formula; functional; remark; result
GaAs/AlGaAs (Al fraction 0.1875), pseudomorphic on GaAs(001); HSE06 + spin-orbit coupling; -; "electron barrier from the first layer into the second 0.119 eV; hole barrier from the first layer into the second 0.111 eV; computed first layer's gap 1.304 eV; computed second layer's gap 1.534 eV"
In0.3125Al0.25Ga0.4375As/InP, pseudomorphic on InP(110); HSE06 + spin-orbit coupling; -; "electron barrier from the first layer into the second 0.045 eV; hole barrier from the first layer into the second 0.388 eV; computed first layer's gap 0.952 eV; computed second layer's gap 1.384 eV"
HgMgTe (Hg fraction 0.0625)/CdTe, pseudomorphic on CdTe(001); HSE06 + spin-orbit coupling; -; "electron barrier from the first layer into the second -0.865 eV; hole barrier from the first layer into the second -0.551 eV; computed first layer's gap 2.682 eV; computed second layer's gap 1.266 eV"
InAsSb (Sb fraction 0.75)/In0.9375Ga0.0625As0.5Sb0.5, pseudomorphic on InAs0.5Sb0.5(001); HSE06 + spin-orbit coupling; a layer has next to no gap; "electron barrier from the first layer into the second -0.157 eV; hole barrier from the first layer into the second 0.194 eV; computed first layer's gap -0.006 eV; computed second layer's gap 0.031 eV"
GaAs0.5625P0.4375/GaAs0.3125P0.6875 on Al0.5625Ga0.4375P(001); HSE06 + spin-orbit coupling; -; "electron barrier from the first layer into the second 0.004 eV; hole barrier from the first layer into the second 0.171 eV; computed first layer's gap 1.797 eV; computed second layer's gap 1.972 eV"
AlAsP (P fraction 0.875)/GaP, pseudomorphic on AlP(110); HSE06 + spin-orbit coupling; -; "electron barrier from the first layer into the second 0.570 eV; hole barrier from the first layer into the second -0.488 eV; computed first layer's gap 2.119 eV; computed second layer's gap 2.201 eV"
Al0.25Ga0.75As0.5Sb0.5/Al0.8125Ga0.1875As0.5625Sb0.4375, pseudomorphic on InP(001); HSE06 + spin-orbit coupling; -; "electron barrier from the first layer into the second 0.179 eV; hole barrier from the first layer into the second 0.310 eV; computed first layer's gap 1.06 eV; computed second layer's gap 1.55 eV"
In0.0625Al0.75Ga0.1875N/AlN on Al0.25Ga0.75N(0001); HSE06 + spin-orbit coupling; -; "electron barrier from the first layer into the second 0.709 eV; computed first layer's gap 4.399 eV; computed second layer's gap 5.217 eV"
Ca0.5Pb0.5TiO3/KTaO3, pseudomorphic on SrTiO3(001); a dielectric-dependent hybrid + spin-orbit coupling; this method failed a lab check: barrier for electrons; electron barrier from the first layer into the second -0.039 eV
β-Al0.25In0.25Ga1.5O3/β-Al0.5In0.5GaO3, pseudomorphic on β-Al0.5In0.5GaO3(010); a dielectric-dependent hybrid + spin-orbit coupling; -; "electron barrier from the first layer into the second -0.0266 eV; computed first layer's gap 4.86 eV; computed second layer's gap 4.68 eV"
InGaAs (In fraction 0.0625)/AlP, pseudomorphic on GaAs0.1875P0.8125(110); HSE06 + spin-orbit coupling; -; "electron barrier from the first layer into the second -0.301 eV; hole barrier from the first layer into the second 1.37 eV; computed first layer's gap 1.17 eV; computed second layer's gap 2.24 eV"
AlGaAs (Al fraction 0.9375)/GaAsP (P fraction 0.3125), pseudomorphic on GaAs(001); HSE06 + spin-orbit coupling; -; "electron barrier from the first layer into the second 0.045 eV; hole barrier from the first layer into the second -0.463 eV; computed first layer's gap 1.968 eV; computed second layer's gap 1.550 eV"